Calculated properties

formula; symmetry; functional; remark; magnetic moment per formula unit [μB]
monoclinic Mg2 Zr1; C2/m; r²SCAN; -; 0.00
cubic chromium monosilicide; F-43m; SCAN; another spin order may be lower; 2.07